Calculated properties

When Sc3Ir2Mg3 (space group P-62m, hexagonal) is calculated with PBEsol, the unit cell volume is 154.6 Å³ and the number of formula units Z is 1. When γ-CuI (space group F-43m) is calculated with rSCAN, the unit cell volume (Z = 4) is 217.5 Å³ and the volume per atom is 27.19 Å³. When K2Cu9S6 (space group Pmm2, orthorhombic) is calculated with r2SCAN, the unit cell volume (17 atoms) is 301.2 Å³. When TiTa5 (space group P2_1/m, monoclinic) is calculated with PBEsol, the unit cell volume is 209.4 Å³ and the number of atoms in the cell is 12. When TaAu4Ag (space group P4/mmm) is calculated with GAM, the unit cell volume (Z = 1) is 110.7 Å³. We ran r2SCAN on Cs2RbI3 (space group P-3m1, trigonal) and found that its unit cell volume is 337.2 Å³ and its number of atoms in the cell is 6. We ran PBE+D3(BJ) on Se (space group Pm-3m, cubic) and found that its unit cell volume (1 atom) is 21.69 Å³. When Pd (space group Fm-3m, cubic) is calculated with GFN1-xTB (tight binding), the unit cell volume (4 atoms) is 63.32 Å³. When cubic perovskite CsSnF3 is calculated with PBE, the unit cell volume is 109.4 Å³, the number of atoms in the cell is 5 and the volume per atom is 21.89 Å³. We ran MACE-MPA-0 (machine-learned potential) on InCu2 (space group P6/mmm, hexagonal) and found that its unit cell volume is 46.28 Å³ and its number of formula units Z is 1. We ran r2SCAN on D019 YAl3 (space group P63/mmc) and found that its unit cell volume (8 atoms) is 157.0 Å³. We ran r²SCAN+rVV10 on SrCd2TeO6 (space group P21) and found that its unit cell volume (20 atoms) is 260.4 Å³. We ran Stillinger-Weber (force field) on ordered Hg0.5Zn0.5S0.75Te0.25 (space group Cm, monoclinic) and found that its unit cell volume is 392.3 Å³ and its number of atoms in the cell is 16. We ran r²SCAN+SOC on Zr2PtPd (space group Amm2) and found that its unit cell volume (Z = 2) is 152.4 Å³ and its volume per atom is 19.05 Å³. When Ag7PbF12 (space group Cm, monoclinic) is calculated with r2SCAN, the unit cell volume (40 atoms) is 612.4 Å³ and the volume per atom is 15.31 Å³. When CoMn (space group Pm-3m) is calculated with MACE-MPA-0 (machine-learned potential), the unit cell volume (2 atoms) is 23.76 Å³. When V3Al (space group Cmcm, orthorhombic) is calculated with PBEsol, the unit cell volume is 215.2 Å³ and the number of atoms in the cell is 16. We ran r2SCAN on NaAlC (space group P4/nmm) and found that its unit cell volume (6 atoms) is 79.32 Å³. We ran vdW-DF-C09 on GeSe2 (space group P4_2/mnm, tetragonal) and found that its unit cell volume is 145.9 Å³ and its number of atoms in the cell is 6. We ran LDA on MnCl2 (space group P-3m1, trigonal) (remark: not the ground state) and found that its unit cell volume (3 atoms) is 61.71 Å³ and its volume per atom is 20.57 Å³. When HfS2 (space group P4_2/nmc, tetragonal) is calculated with CHGNet 0.3.0+D3(BJ) (machine-learned potential), the unit cell volume is 118.4 Å³ and the number of atoms in the cell is 6. We ran HSE06 on Al3BAs4 (space group Pmm2) and found that its unit cell volume is 163.1 Å³, its number of atoms in the cell is 8 and its volume per atom is 20.39 Å³. We ran r2SCAN on IrF5 (space group C222_1, orthorhombic) and found that its unit cell volume is 338.9 Å³ and its number of formula units Z is 4. We ran EAM (force field) on FePt2Ni (space group P4/mmm, tetragonal) and found that its unit cell volume (Z = 1) is 50.90 Å³ and its volume per atom is 12.73 Å³.